Computed values

- SnZnO2 in I4mm: SevenNet-l3i5+D3(BJ) (machine-learned potential) unit cell volume (Z = 2) 131.0 Å³
- InSc2YN4 in Pmmm: LDA unit cell volume 96.70 Å³, number of formula units Z 1
- TiCoCuAl in F-43m: revTPSS unit cell volume (16 atoms) 201.5 Å³
- SnHf2N in R3m: r2SCAN unit cell volume (hexagonal axes, 12 atoms) 199.4 Å³, volume per atom 16.62 Å³